| crystal | symmetry | system | experimental value | theory | result |
|---|---|---|---|---|---|
| LiNbO3-type ZnTiO3 | R3c | Mg substituting for Ti, 25% Mg | undoped ZnTiO3 (R-3): band gap = 3.1 eV | DFT-HSE06 | calculated largest energy gap near the Fermi level 3.317 eV; calculated ε(lowest unoccupied) − ε(highest occupied) 0.839 eV; M<sub>tot</sub> per cell 2 μB; maximum atom-resolved spin moment 0.486 μB |
| K<sub>2</sub>LiScCl<sub>6</sub> | I4/m | Cs substitutional on K (Cs<sub>K</sub>), on 1 of 10 sublattice sites | - | SCAN+rVV10 | calculated largest energy gap near the Fermi level 4.381 eV; calculated ε(lowest unoccupied) − ε(highest occupied) 4.381 eV |